crystal & symmetry & method & result \\
\hline
Ir2RhPt12 & I4/m & DFT (r2SCAN) & unit cell volume 452.5 Å³; number of atoms in the cell 30 \\
CuPt-ordered InGaP$_{2}$ & R3m, no. 160 & GFN1-xTB (tight binding) & unit cell volume (hexagonal axes) 289.4 Å³; number of formula units Z 3 \\
Rb$_{3}$CuCoO$_{5}$ (rubidium copper cobalt oxide) & P1, no. 1 & DFT (r2SCAN) & cell volume (Z = 2) 398.0 Å³ \\
YAgGa intermetallic & P-6m2, no. 187 & PET-OMAD-S (machine-learned potential) & volume of the unit cell (Z = 2) 122.4 Å³ \\